DFT results

Compound & Space group & Theory & Result \\
\hline
Li2ScNpCl8 & P2/m & r2SCAN+rVV10 & convex hull distance ΔE$_{hull}$ 72 meV atom⁻¹; E$_{coh}$ 4.22 eV/atom; density ρ 3.36 g/cm³; energy of formation including the spin-orbit interaction -2.294 eV/atom \\
farringtonite Mg$_3$(PO$_4$)$_2$(0 1 1) surface & P2$_1$/c & r²SCAN & surface electron affinity (semilocal DFT) 2.33 eV; semilocal ionisation potential IP = E$_{vac}$ − E$_V$ 8.24 eV \\